{"formula": "cubic Sc2CdAl", "sg": "Fm-3m, no. 225", "xc": "r2SCAN meta-GGA", "magnetic moment [μB per atom]": 0.00}
{"formula": "tetragonal yttrium oxide iodide", "sg": "P4/nmm, no. 129", "xc": "r²SCAN+D4", "magnetic moment [μB per atom]": 0.00}